DFT results

## ordered PdAl0.75In1.25 [P-43m]
GGA-PBEsol results
mean linear thermal expansion coefficient at 300 K: 12.25 10⁻⁶/K
mean Grüneisen parameter at 300 K: 1.838
heat capacity at constant pressure at 300 K: 73.83 J/(mol K)
entropy at 298.15 K: 113.73 J/(mol K)